First-principles data

[r2SCAN+U] Ca4NiO6 (R-3c), at 300 K: median free path (heat carriers) = 16 nm, median speed (heat carriers) = 3.8 km/s, median lifetime (heat carriers) = 4.1 ps
[r2SCAN+U] Ca3Mn2Si4O14 (C2/c), at 300 K: median free path (heat carriers) = 9.1 nm, median speed (heat carriers) = 2.8 km/s, median lifetime (heat carriers) = 2.6 ps
[DFT-r2SCAN] 2H-AgGaO2, temp. 300 K: median free path (heat carriers) = 47 nm, median speed (heat carriers) = 3.6 km/s, median lifetime (heat carriers) = 13 ps
[DFT-r2SCAN] AuGeP (#5), temp. 600 K: median free path (heat carriers) = 87 nm, median speed (heat carriers) = 2.1 km/s, median lifetime (heat carriers) = 34 ps
[DFT-r2SCAN] ZrGe2 (#63), temp. 600 K: median free path (heat carriers) = 11 nm, median speed (heat carriers) = 2.6 km/s, median lifetime (heat carriers) = 4.6 ps
[DFT-r2SCAN] Dy2OS2 (#62), temp. 300 K: median free path (heat carriers) = 44 nm, median speed (heat carriers) = 2.2 km/s, median lifetime (heat carriers) = 18 ps
[r2SCAN+U] Ni2V2O7 (P21/c), at 300 K: median free path (heat carriers) = 71 nm, median speed (heat carriers) = 3.4 km/s, median lifetime (heat carriers) = 15 ps
[r2SCAN+U] Fe(SeO3)F (#14), temp. 300 K: median free path (heat carriers) = 44 nm, median speed (heat carriers) = 2.6 km/s, median lifetime (heat carriers) = 13 ps
[r2SCAN+rVV10] Ca5Al2Sb6 (#55), temp. 300 K: median free path (heat carriers) = 24 nm, median speed (heat carriers) = 2.1 km/s, median lifetime (heat carriers) = 11 ps
[DFT-r2SCAN] CaRuO4 (P-1), at 300 K: median free path (heat carriers) = 12 nm, median speed (heat carriers) = 2.7 km/s, median lifetime (heat carriers) = 3.9 ps
[r2SCAN+rVV10] Ba4Au2AsP (#10), temp. 300 K: median free path (heat carriers) = 11 nm, median speed (heat carriers) = 1.3 km/s, median lifetime (heat carriers) = 7.7 ps
[r2SCAN+rVV10] SnGe3S4 (Pm), at 600 K: median free path (heat carriers) = 9.6 nm, median speed (heat carriers) = 1.9 km/s, median lifetime (heat carriers) = 4.4 ps